First-principles data

We ran r2SCAN+rVV10 on MgZnBeTe₃ in No. 169 and found that its magnetic moment is 0.00 μB per formula unit.

When Hf₂Se₃S₃ in No. 6 is calculated with optB88-vdW, the total spin moment is 0.00 μB/formula unit.

We ran r2SCAN+U on Sm₂CoAlO₆ in No. 148 (remark: 4f moments left out) and found that its total moment μ_tot is 0.00 μB per formula unit.

We ran r²SCAN on Tl₃NbS₄ in No. 217 and found that its total magnetic moment per formula unit is 0.00 μB.

We ran r²SCAN on ZrCu₂Si₂ in No. 63 and found that its magnetic moment is 0.00 μB/formula unit.

When lithium yttrium iodide (Li₃YI₆) in No. 12 is calculated with r2SCAN+rVV10, the magnetic moment per formula unit is 0.00 μB.

When NaAsP₂Se₆ in No. 146 is calculated with r²SCAN, the net magnetisation per formula unit is 0.00 Bohr magnetons.

When Hf₂TiO₆ in No. 29 is calculated with r2SCANh, the magnetic moment is 0.00 μB per formula unit.

When Ti₄Ta₂Nb₅ in No. 2 is calculated with r²SCAN (remark: the magnetic order is undecided), the net magnetisation per formula unit is 1.96 Bohr magnetons.

When GaSe2 in Pnnm is calculated with vdW-DF-cx, the net magnetic moment is 0.00 μB/formula unit.

We ran vdW-DF-cx on Sm(OH)S·H₂O in No. 6 (remark: 4f moments left out) and found that its total spin moment per formula unit is 0.00 μB.

We ran PBE on ZrTi₂TaVN₅ in No. 44 (remark: another spin order may be lower) and found that its net moment is 1.28 μB/formula unit.

When Ac₆TcO₁₂ in No. 148 is calculated with r²SCAN, the magnetic moment per formula unit is 1.00 μB.

When C15 LaPt₂ in No. 227 is calculated with r2SCAN+D3, the total spin moment is 0.00 μB/formula unit.

We ran r²SCAN on K3FeS3 in C2/m and found that its total spin moment is 0.00 μB per formula unit.

We ran r²SCAN on YScS₃ in No. 161 and found that its magnetic moment is 0.00 μB per formula unit.

When Ca₃Gd₂Nb₅N₁₀ in No. 166 is calculated with r²SCAN (remark: the magnetic order is undecided), the total spin moment per formula unit is 13.37 μB.

We ran LDA on WVF₆Cl₂ in No. 225 (remark: another spin order may be lower) and found that its net moment per formula unit is 2.88 μB.

We ran r2SCAN+rVV10 on CdAl₂GeAs₄ in No. 121 and found that its magnetic moment is 0.00 μB per formula unit.

We ran r²SCAN on ZnFe₂S₄ in No. 40 and found that its magnetic moment per formula unit is 0.00 μB.

When PbSnW2O8 in C2 is calculated with r2SCAN+rVV10, the net magnetic moment is 0.00 μB/formula unit.

When Fe₂SbO₅ in No. 141 is calculated with SCAN, the magnetic moment is 0.00 μB/formula unit.

When CaCu₄Al in No. 65 is calculated with r²SCAN, the net magnetic moment is 0.00 μB per formula unit.

When Y₃Sc₃CoIn₂ in No. 189 is calculated with r²SCAN, the magnetic moment per formula unit is 2.15 μB.